Simulation summary

Task: estimate the MACE-MPA-0 (machine-learned potential) result for SnSi9 (I-4m2).
Answer: unit-cell volume 435.8 Å³ and number of formula units Z 2

Task: estimate the vdW-DF3-opt2 result for TlPb2F5 (I4/mmm).
Answer: unit-cell volume (Z = 2) 294.0 Å³ and volume per atom 18.37 Å³

Task: estimate the GGA-PBEsol result for L12 AlCu3.
Answer: unit-cell volume 48.09 Å³, number of formula units Z 1 and volume per atom 12.02 Å³

Q: What does r²SCAN+rVV10 give for vacancy-ordered double perovskite Cs2PtBr6?
A: The unit-cell volume (36 atoms) is 1187 Å³ and the volume per atom is 32.98 Å³.

Q: What does GGA-PBEsol give for SrFeCoP2 (I-4m2)?
A: The unit-cell volume (Z = 2) is 158.5 Å³ and the volume per atom is 15.85 Å³.

Q: What does SevenNet-l3i5 (machine-learned potential) give for Cs3NbO8 (I-42m)?
A: The unit-cell volume (24 atoms) is 488.9 Å³.

Q: What does PET-OMat-S (machine-learned potential) give for Mg3Y2Au4 (P-3m1)?
A: The unit-cell volume (9 atoms) is 190.8 Å³.

Task: estimate the GGA-PBEsol result for PdAlTe4 (P-1).
Answer: unit-cell volume 150.2 Å³ and number of atoms in the cell 6

Task: estimate the r2SCAN meta-GGA result for Sc2Ti4N5 (C2/m).
Answer: unit-cell volume 241.3 Å³, number of formula units Z 2 and volume per atom 10.97 Å³

Q: What does GGA-PBE give for NbVO5 (Pmc21)?
A: The unit-cell volume is 225.3 Å³ and the number of atoms in the cell is 14.

Q: What does GGA-PBEsol give for Ca6AuSb2 (P-62m)?
A: The unit-cell volume is 265.3 Å³, the number of atoms in the cell is 9 and the volume per atom is 29.48 Å³.

Task: estimate the GGA-PBE result for beta-Ga2O3.
Answer: unit-cell volume (Z = 4) 219.4 Å³ and volume per atom 10.97 Å³